DFT results

We ran r2SCAN+rVV10 with HSE06 band edges on Cr₅B₃(001) on WO₃(001) (remark: this method failed a lab check: a barrier's change between two metals on one substrate) and found that its n-type SBH is -1.11 eV and its p-type SBH is 2.78 eV. We ran r²SCAN on Al₁₂Mg₁₆Th (I-43m) and found that its average volume per atom is 20.1 Å3/atom. We ran r²SCAN on Au₂ScLa₂ (P4/mbm) (remark: metallic, and in good metals electrons carry most of the heat) and found that its K/G is 4.49, its vl is 3.17 km s⁻¹, its transverse acoustic velocity is 1.31 km s⁻¹, its Debye velocity is 1.49 km s⁻¹, its Debye temp. is 148 K and its κL,min is 0.36 W m⁻¹ K⁻¹. When non-crystalline Ga₁₅.₈Sn₉.₆In₉.₂W₂.₂O₆₃.₂ is calculated with r2SCAN+rVV10 (remark: a learned potential made the glass), the ρ is 6.17 g cm⁻³. We ran r²SCAN on perovskite MgKF₃ (Pm-3m) and found that its net spin moment is 0.00 μ_B/atom. We ran r2SCAN+rVV10 on Fm-3m Au(111) on R-3c TeO3(0001) (remark: this method failed a lab check: work of separation) and found that its work of separation W_sep is 1.60 J m-2. When Cd₅Mg₂STe₆ (R3m) (+1.2% biaxial strain in the (0001) plane) is calculated with PET-MAD-S 1.6 (machine-learned potential), the minimum optical phonon frequency ω_min at the Γ point (imaginary modes negative) is 16.63 cm⁻¹. When GaAl2P3 (P3m1) (+1% uniaxial strain along [0001]) is calculated with GW (G0W0 from PBE), the calculated band gap is 2.14 eV. We ran HSE06 on Ge3C (Imm2) and found that its DOS near EF (about ±0.2 eV) is 0.108 states/eV per atom. When a GaAs(110)/InP(110) stack is calculated with r2SCAN+rVV10 with HSE06 band edges, the VBO (GaAs relative to InP) is 0.41 eV. We ran PET-MAD-S 1.6 (machine-learned potential) on Ta₂LiRbO₆ (Pmm2) (remark: without LO-TO splitting) and found that its highest phonon wavenumber at q = 0 (without LO–TO splitting) is 825 cm⁻¹. When SnSe (P2₁/m) is calculated with r2SCAN+rVV10 shifted to the HSE06 gap, the refractive index n for 589 nm light polarised normal to (001) is 4.89, the na(589 nm) is 5.29 and the index of refraction along b at a wavelength of 589 nm is 5.76. As measured, SnSe (Pnma) has a refractive index of 3.595 (long-wavelength limit, n infinity). We ran r2SCAN with HSE06 band edges on W on Sb's site in Cu3SbS4 (Pmn21) (in the growth that favours it most) (remark: further charges may be stable) and found that its E_f(q = -1, EF = E_VBM) is 1.56 eV. We ran r²SCAN on Au₂SrSi₂ (I4/mmm) and found that its imaginary part of the dielectric constant due to interband transitions at 3 eV is 15 and its imaginary part of the dielectric constant due to interband transitions at 5 eV is 5.5. When InSn4Te5 (R-3m) is calculated with r2SCAN+rVV10, the shear modulus of elasticity is 24.5 GPa, the Young's modulus E is 62.5 GPa, the Poisson ratio is 0.28, the mass density is 6.54 g cm⁻³, the bulk modulus (K) is 46.6 GPa and the universal elastic anisotropy index is 2.6. When tetrabasic lead sulfate (Pb₅SO₈) (+2% biaxial strain in the (001) plane, other dimensions held) is calculated with PBEsol, the minimum optical phonon frequency ω_min at the Γ point (imaginary modes negative) is 23.15 cm⁻¹.